Computed values

crystal & symmetry & theory & effective mass of electrons [m_0] \\
\hline
LiAgCuCl$_4$ & Imma & r²SCAN & 1.40 \\